- intermetallic RhIr (C2/m): r²SCAN elastic stiffness C46 32.2 GPa
- HgC4N2H4Cl2 (Imma): r²SCAN+rVV10 (remark: elastically unstable) elastic stiffness C44 1.1 GPa, elastic stiffness C55 6.6 GPa, elastic stiffness C66 -1.1 GPa
- Mg3Rh2Pt (Cmmm): r²SCAN elastic stiffness C44 83.8 GPa, elastic stiffness C55 84.1 GPa, elastic stiffness C66 53.6 GPa
- CaMg2Pd (Cmcm): r²SCAN elastic stiffness C11 64.1 GPa, elastic stiffness C12 35.4 GPa, elastic stiffness C13 45.1 GPa, elastic stiffness C22 61.2 GPa, elastic stiffness C23 30.3 GPa, elastic stiffness C33 71.6 GPa
- intermetallic Ba8Ca2Mg (C2/m): r²SCAN elastic stiffness C11 19.5 GPa, elastic stiffness C12 2.9 GPa, elastic stiffness C13 7.3 GPa, elastic stiffness C22 23.8 GPa, elastic stiffness C23 5.2 GPa, elastic stiffness C33 17.5 GPa
- nickel manganese iodide (NiMnI4) (R-3m): r²SCAN+U+rVV10 elastic stiffness C11 62.5 GPa, elastic stiffness C12 18.6 GPa, elastic stiffness C13 7.3 GPa, elastic stiffness C33 25.2 GPa, elastic stiffness C44 6.3 GPa, elastic stiffness C14 -1.1 GPa
- HgMgSi2As4 (I-4): r²SCAN elastic stiffness C11 102 GPa, elastic stiffness C12 49.6 GPa, elastic stiffness C13 53.6 GPa, elastic stiffness C33 86.4 GPa, elastic stiffness C44 45.9 GPa, elastic stiffness C66 42.2 GPa
- Ba2SrYO4 (P2/m): r²SCAN elastic stiffness C46 3.0 GPa
- magnesium nickel phosphide (Mg2NiP) (Amm2): r²SCAN elastic stiffness C11 114 GPa, elastic stiffness C12 65.1 GPa, elastic stiffness C13 68.5 GPa, elastic stiffness C22 117 GPa, elastic stiffness C23 45.0 GPa, elastic stiffness C33 143 GPa
- ZnAg2Ba2O2Se2 (I4/mmm): r²SCAN elastic stiffness C11 119 GPa, elastic stiffness C12 70.5 GPa, elastic stiffness C13 46.0 GPa, elastic stiffness C33 78.4 GPa, elastic stiffness C44 37.7 GPa, elastic stiffness C66 54.4 GPa
- strontium gallium oxide (SrGa2O4) (P21/c): r²SCAN elastic stiffness C11 116 GPa, elastic stiffness C12 50.1 GPa, elastic stiffness C13 57.0 GPa, elastic stiffness C22 139 GPa, elastic stiffness C23 63.2 GPa, elastic stiffness C33 162 GPa
- lead zinc iron oxide (Pb2ZnFeO6) (R3): r²SCAN+U elastic stiffness C15 0.3 GPa